DFT results

Compound  Space group  Theory  Cell volume V [Å³]  Number of formula units Z
Cu4Ge  I4/m  HSE  125.6  2